Q: What does r2SCAN give for ZrTa₃Ga₂ [Fmm2]?
A: The unit cell volume (Z = 4) is 420.2 Å³ and the volume per atom is 17.51 Å³.

Q: What does PBEsol give for gallium-I?
A: The cell volume is 152.7 Å³, the number of atoms in the cell is 8 and the volume per atom is 19.08 Å³.